Calculated properties

Compound & Space group & Theory & Remark & Magnetic moment [μB/formula unit] \\
\hline
NaPt$_{3}$In$_{5}$Ga intermetallic & P$\bar{3}$m1, No. 164 & r²SCAN+rVV10 & - & 0.00 \\
Co$_{4}$PtNi intermetallic & P$\bar{6}$m2, No. 187 & r²SCAN+rVV10 & another spin order may be lower & 8.41 \\
TaNbV$_{16}$N$_{18}$ (tantalum niobium vanadium nitride) & P$\bar{6}$m2, No. 187 & r²SCAN & - & 0.00 \\
KSb$_{5}$S$_{8}$ & Pc, No. 7 & r²SCAN+rVV10 & - & 0.00 \\
Hf$_{2}$TiWO$_{8}$ (hafnium titanium tungsten oxide) & Pmmm, No. 47 & HSE & another spin order may be lower & 2.00 \\
ScAu$_{4}$ intermetallic & I4/m, No. 87 & r²SCAN & - & 0.00 \\
SrCu$_{2}$Ge$_{2}$O$_{7}$ & Pnma, No. 62 & r²SCAN+U & - & 0.00 \\
VP$_{2}$O$_{7}$ & P2$_{1}$, No. 4 & GGA-PBE & - & 1.0 \\